Calculated properties

## CsNdNb2O7 (P4/mmm)
r2SCAN results
remark: 4f moments left out
magnetic moment: 0.00 μB per formula unit

## CdSb4Te7 (P-3m1)
optB86b-vdW results
net moment: 0.00 μB/formula unit

## V2Zn5Pt (C222)
PBEsol results
remark: another spin order may be lower
magnetic moment: 2.63 μB/formula unit

## CaRhIrO6 (P-31c)
r2SCAN results
net moment per formula unit: 0.00 μB

## LuCuFeO4 (Cm)
r2SCAN+U results
net magnetic moment: 0.00 μB/formula unit

## FeCoGa2 (P21)
PBEsol results
remark: another spin order may be lower
net moment: 2.26 μB/formula unit

## Bi8NiSi7O28 (P1)
r2SCAN results
total spin moment per formula unit: 2.00 μB

## AlCrSe3 (Pnma)
PBE results
total magnetic moment: 0.00 μB per formula unit